First-principles data

1. PbCu2PAs (space group P4mm): PET-OMAD-S (machine-learned potential) volume of the unit cell 101.3 Å³, number of atoms in the cell 5
2. MoZr6Te2 (space group P-62m): DFT-r2SCAN volume of the unit cell 198.0 Å³, number of atoms in the cell 9
3. Al2CuTi (space group P4/mmm): LAK volume of the unit cell 59.23 Å³, number of formula units Z 1, volume per atom 14.81 Å³
4. HfGe7N8O4 (space group Imm2): DFT-r2SCAN volume of the unit cell 542.9 Å³, number of atoms in the cell 40, volume per atom 13.57 Å³
5. InCo2La2 (space group Cmmm): DFT-r2SCAN volume of the unit cell 240.4 Å³, number of formula units Z 2
6. AlZn2AgTe4 (space group I-42m): DFT-r2SCAN volume of the unit cell (Z = 2) 474.2 Å³
7. Bi2NiCoZr2 (space group P-4m2): vdW-DF3-opt2 volume of the unit cell 118.9 Å³, number of formula units Z 1
8. YAsO2F2 (space group P-4m2): DFT-r2SCAN volume of the unit cell 76.14 Å³, number of formula units Z 1
9. TlNbO4 (space group P2/c): vdW-DF2 volume of the unit cell 168.2 Å³, number of atoms in the cell 12, volume per atom 14.02 Å³
10. hexagonal terbium trihydride: DFT-r2SCAN volume of the unit cell (Z = 6) 232.6 Å³
11. AlCo2Nb2Sb (space group I-42d): DFT-r2SCAN volume of the unit cell (Z = 4) 395.8 Å³
12. ZnCdSe2 (space group P-4m2): MACE-MPA-0 (machine-learned potential) volume of the unit cell 107.2 Å³, number of formula units Z 1
13. MoWGeSi3 (space group Amm2): PET-MAD-S 1.6 (machine-learned potential) volume of the unit cell 164.6 Å³, number of atoms in the cell 12, volume per atom 13.71 Å³
14. Sc4SiN3 (space group P63/mmc): DFT-r2SCAN volume of the unit cell (Z = 2) 211.0 Å³
15. In2SnS2Te2 (space group I-4m2): PET-MAD-S 1.6 (machine-learned potential) volume of the unit cell (14 atoms) 390.2 Å³
16. CoFeO4H2 (space group P-1): DFT-r2SCAN volume of the unit cell (16 atoms) 119.7 Å³
17. CuPtAg4 (space group C2/m): DFT-HSE06 volume of the unit cell (Z = 2) 195.7 Å³
18. AuRuLa2C (space group P4/mmm): DFT-r2SCAN volume of the unit cell 110.9 Å³, number of atoms in the cell 5
19. NiCoRu2 (space group P-6m2): DFT (LDA) volume of the unit cell 46.53 Å³, number of formula units Z 1
20. PbRb2F2Cl2 (space group I4/mmm): DFT-HSE06 volume of the unit cell (14 atoms) 399.8 Å³
21. Rb2NaSbI6 (space group P4/mmm): MACE-MPA-0 (machine-learned potential) volume of the unit cell 471.6 Å³, number of formula units Z 1
22. TaZrSi2 (space group R-3m): SevenNet-0 (machine-learned potential) (remark: doubtful: it relaxed to a cell whose proportions differ from the given one's by over 8%) volume of the unit cell (hexagonal axes, Z = 3) 215.3 Å³
23. RhRuFeSi (space group F-43m): DFT-r2SCAN volume of the unit cell 204.6 Å³, number of formula units Z 4
24. MnPbBr2I2 (space group C2/m): rVV10 volume of the unit cell (Z = 2) 414.7 Å³